LuNi5 in P6/mmm by DFT (PBEsol) -> cell volume 76.51 Å³, number of atoms in the cell 6, volume per atom 12.75 Å³
wurtzite-stannite Ag2HgSnS4 by r²SCAN+rVV10 -> cell volume (Z = 2) 388.8 Å³
Ru3Bi5 in Cmce by r²SCAN+rVV10 -> unit cell volume 3319 Å³, number of atoms in the cell 128, volume per atom 25.93 Å³
ScBiS3 in R3c by HSE06 hybrid DFT -> volume of the conventional unit cell (hexagonal axes) 718.9 Å³, number of atoms in the cell 30
GePTe3 in R-3 by rVV10 -> unit cell volume (hexagonal axes, 30 atoms) 926.7 Å³
CuAlSeS in P-4 by PET-MAD-S 1.6+D3(BJ) (machine-learned potential) -> unit-cell volume (Z = 4) 313.3 Å³
HfTi2 in P-6m2 by DFT (PBEsol) -> unit-cell volume (3 atoms) 54.35 Å³
Pr6IrNi6Ga16 in Fm-3m by DFT (PBE) -> cell volume (Z = 4) 2078 Å³, volume per atom 17.91 Å³